DFT results

monoclinic ZnHg2S3 [#9] / r2SCAN+rVV10 / atomic volume: 23.2 Å3/atom